Computed values

We ran r2SCAN on LiY4S5 in I4/m, tetragonal and found that its CIE L* is 73, its a* value is 13, its CIELAB b* is 77 and its C* (CIELAB color) is 78.